DFT results

Ta4V5Cr3 (space group P-6m2) by r²SCAN → unit-cell volume (Z = 1) 173.5 Å³, volume per atom 14.46 Å³